DFT results

* Se8S (space group P2/c), temperature: 600, bands: hse06, carriers: electrons, doping: 19: derived from AMSET without the carriers' screening of phonons (r2SCAN's bands fitted to HSE06's, with spin-orbit coupling), and from the phonons' Boltzmann equation (r2SCAN+rVV10) figure of merit zT at 600 K and optimal electron doping, with κl scaled from its 300 K value 2.10
* La2PdSe3 (space group Pnma): derived from AMSET without the carriers' screening of phonons (r2SCAN's bands fitted to HSE06's, with spin-orbit coupling), and from the phonons' Boltzmann equation (r2SCAN+rVV10) figure of merit zT at 600 K and optimal electron doping, with κl scaled from its 300 K value 0.59